Simulation summary

La2PtNi3 (R-3m) by HISS -> unit cell volume (hexagonal axes, 18 atoms) 311.2 Å³
tetragonal BaF$_{5}$Ni (P4/mmm) by r2SCAN+U -> unit cell volume (7 atoms) 107.5 Å³, volume per atom 15.35 Å³